Simulation summary

According to Boltzmann equation in r²SCAN+U, with Cu's mass set to 107.9, Ca2CuNi2V3O12 in P21/c (temperature: 300, mass of: Cu, mass: 107.9) has a mean phonon Γ/ω at 300 K (r2SCAN+U BTE, atomic mass of one species altered) of 2.70 %, an off-diagonal fraction of the phonon thermal conductivity at 300 K in an r2SCAN+U BTE calculation with the mass of one atomic species changed of 37.00 %, a relative contribution of four-phonon processes to the scattering of heat-carrying modes at 300 K, from the r²SCAN+U Boltzmann transport equation with the atomic mass of one element modified of 12.0 % and a mean free path above which phonons carry half of the heat at 300 K (Boltzmann transport equation, r²SCAN+U, altered mass for one element) of 13.6 nm.